Computed values

In6N2P3As in P3m1, S_N (site 2 of 2), 1 in 8 by DFT-PBEsol (remark: doubtful: the moment doesn't fit the electron count, so bands are partly filled on this k-mesh) => net spin moment of the cell 0.554 μB, largest spin moment on one atom 0.031 μB
melt-quenched amorphous Ag20Si24S56 by r²SCAN with HSE06's shift (remark: a learned potential made the glass) => refractive index at 1550 nm 2.206